First-principles data

NbAu4 in I4/mmm by PET-OMAD-S (machine-learned potential) → volume of the conventional unit cell 169.5 Å³, number of atoms in the cell 10
HfNbTi2N2 in Pm by HSE → unit cell volume 79.06 Å³, number of formula units Z 1
Rb2Ag2CdHgSe4 in #21 by r²SCAN → unit-cell volume (20 atoms) 555.6 Å³
ScMo5 in #12 by r²SCAN → cell volume 194.9 Å³, number of formula units Z 2